Computed values

cubic strontium iron tungstate (Sr2FeWO6) in Fm-3m, No. 225 by GGA-PBEsol → volume of the unit cell (Z = 4) 493.4 Å³, volume per atom 12.34 Å³
monoclinic O10RbV4 in C2/m, No. 12 by r²SCAN → volume of the unit cell (30 atoms) 411.3 Å³, volume per atom 13.71 Å³
tetragonal BiTiW8 in P4/nmm, No. 129 by r²SCAN → volume of the unit cell 347.8 Å³, number of atoms in the cell 20
galena (lead sulfide) in Fm-3m, No. 225 by LDA → volume of the unit cell (8 atoms) 203.5 Å³
orthorhombic FeScW in Imma, No. 74 by GGA-PBEsol → volume of the unit cell (Z = 4) 186.0 Å³
hexagonal ordered W0.75Mo0.25S2 in P-6m2, No. 187 by LDA → volume of the unit cell (12 atoms) 202.4 Å³
monoclinic BrClIn2 in Pm, No. 6 by r²SCAN → volume of the unit cell 124.5 Å³, number of formula units Z 1
U2Co3Si in P63/mmc by GGA-PBEsol → volume of the unit cell 163.4 Å³, number of atoms in the cell 12
tetragonal CdMn2Pd9 in P4/mmm, No. 123 by r²SCAN → volume of the unit cell (12 atoms) 182.3 Å³
trigonal HgPb5Se3Te3 in P3m1, No. 156 by PET-MAD-S 1.6 (machine-learned potential) → volume of the unit cell 375.3 Å³, number of formula units Z 1
monoclinic HfO4V in P21/c, No. 14 by PET-OMat-S (machine-learned potential) → volume of the unit cell (Z = 2) 138.0 Å³
tetragonal Al4GaN2P3 in I-4m2, No. 119 by PET-OMAD-S (machine-learned potential) → volume of the unit cell 314.2 Å³, number of atoms in the cell 20
tetragonal calcium carbide (CaC2) in I4/mmm, No. 139 by AM05 → volume of the unit cell 93.66 Å³, number of atoms in the cell 6, volume per atom 15.61 Å³
rhombohedral AlGeTe3 in R-3, No. 148 by r²SCAN+rVV10 → volume of the unit cell (hexagonal axes, 30 atoms) 885.0 Å³
Sr3PdP4 in Immm by GGA-PBEsol → volume of the unit cell 379.4 Å³, number of atoms in the cell 16
V3Cr4 in R-3 by BEEF-vdW → volume of the unit cell (hexagonal axes) 514.6 Å³, number of atoms in the cell 42, volume per atom 12.25 Å³
β-tridymite SiO2 in P63/mmc by PBE+D3(BJ) → volume of the unit cell (12 atoms) 206.9 Å³
orthorhombic Al3CuPtRu in Pmmm, No. 47 by PET-OMAD-S (machine-learned potential) → volume of the unit cell 95.15 Å³, number of formula units Z 1
triclinic CGa2 in P-1, No. 2 by r²SCAN → volume of the unit cell 1150 Å³, number of atoms in the cell 72
tetragonal Bi5Cu4Y2 in I4/mmm, No. 139 by r²SCAN+rVV10 → volume of the unit cell (Z = 2) 505.6 Å³, volume per atom 22.98 Å³
monoclinic AlCdGeN3 in P21, No. 4 by r²SCAN → volume of the unit cell (12 atoms) 145.5 Å³
trigonal CoNiP4W2 in P-3m1, No. 164 by r²SCAN → volume of the unit cell (Z = 1) 105.8 Å³
cubic Nb3Se in Pm-3n, No. 223 by r²SCAN → volume of the unit cell 136.0 Å³, number of atoms in the cell 8
Y2C3N6 in C2/m by r²SCAN → volume of the unit cell (Z = 2) 280.5 Å³
trigonal Cd3MgS4 in P3m1, No. 156 by PET-OMat-S (machine-learned potential) → volume of the unit cell 203.2 Å³, number of formula units Z 1
orthorhombic cesium nitrite (CsNO2) in Imm2, No. 44 by r²SCAN → volume of the unit cell 204.1 Å³, number of atoms in the cell 8, volume per atom 25.51 Å³
orthorhombic Al6IrNi3Pt2 in Amm2, No. 38 by GGA-PBEsol → volume of the unit cell (24 atoms) 310.8 Å³, volume per atom 12.95 Å³
orthorhombic B6Nb5 in Cmmm, No. 65 by r²SCAN → volume of the unit cell 237.8 Å³, number of formula units Z 2
tetragonal CoCu2F4 in P4122, No. 91 by PBE+U → volume of the unit cell (Z = 4) 394.2 Å³
hexagonal Co9MoNb2 in P63mc, No. 186 by GGA-PBE → volume of the unit cell 295.2 Å³, number of formula units Z 2
triclinic AlGa2InSb4 in P1, No. 1 by MACE-MPA-0 (machine-learned potential) → volume of the unit cell 250.6 Å³, number of formula units Z 1
trigonal AgBiPbRb2Te4 in P3m1, No. 156 by r²SCAN+rVV10 → volume of the unit cell (Z = 1) 326.0 Å³